Calculated properties

Ca2IrPdSn4 (Amm2) was studied in r²SCAN, where its mean net atomic charge of Ca from Bader analysis equals 1.38 e, its mean net atomic charge of Ir from Bader analysis equals -1.53 e, its mean net atomic charge of Pd from Bader analysis equals -1.08 e and its mean net atomic charge of Sn from Bader analysis equals -0.04 e.
The (110) surface of Sc5Ru4Au (P4/mmm) (4.5 Å film) was studied in r2SCAN-L (remark: doubtful: it includes the strain energy of another functional's geometry), where its specific surface energy equals 1.7 J m⁻².
Within r²SCAN, CaNb$_{6}$Sn$_{6}$ (#191) is found to have an intensity reflection coefficient at 450 nm of 45 %, an intensity reflection coefficient at 550 nm of 46 %, an intensity reflection coefficient at 633 nm of 51 % and an intensity reflection coefficient at 650 nm of 52 %.
Within r²SCAN, interstitial C in amorphous Al2O3 (mean over sites) (remark: the same calculation in HSE06 failed its lab check; a learned potential made the glass) is found to have an ε(0/2+) − E$_{v}$ of 2.39 eV, an ε(3-/-) − E$_{v}$ of 3.46 eV and an ε(3-/0) − E$_{v}$ of 3.30 eV.
Ti3W (Fm-3m) was studied in r2SCAN+SOC, where its orbital moment of W for a-axis magnetisation equals -0.020 Bohr magnetons.
Cs$_{3}$B$_{6}$H$_{12}$S$_{4}$Br (#186) (for T = 300 K) was studied in r²SCAN, where its heat capacity at constant volume (C$_{v}$) equals 1.33 MJ/(m³ K).
Sr$_{2}$Zn$_{6}$Sn$_{3}$ (#189) was studied in r²SCAN, where its mean net atomic charge of Sr from Bader analysis equals 1.38 e, its mean net atomic charge of Zn from Bader analysis equals -0.06 e and its mean net atomic charge of Sn from Bader analysis equals -0.79 e.
Within r²SCAN, Co8Al (I4/mmm) is found to have a density of 8.30 g/cc, a crystal binding energy relative to isolated atoms of 4.67 eV per atom and a total DOS at the Fermi energy of 0.57 per eV per atom.
Na$_{2}$FeCl$_{2}$F$_{4}$ (#12) was studied in HSE06, where its calculated minimum direct energy gap equals 2.41 eV.
Within r²SCAN, Sr$_{2}$Ag(PO$_{4}$)$_{2}$ (#12) is found to have a conduction-band density-of-states effective mass of 5.0 mₑ, an effective conduction band density of states (300 K) of 2.8e+20 cm^-3, a spacing of the two lowest conduction bands in the spin channel of the CBM of 3.30 eV, an effective hole mass of 3.1 mₑ, a DOS effective mass m*$_{DOS}$ (holes) of 4.9 mₑ and a hole effective density of states (Nv) at 300 K of 2.7e+20 cm^-3.
La$_{4}$CuAg$_{5}$ (#38) was studied in PBEsol, where its enthalpy of formation equals -0.2 eV per atom.
Within r²SCAN, Ni12Pt2Si7 (P-6) is found to have an enthalpy of formation of -0.5 eV per atom.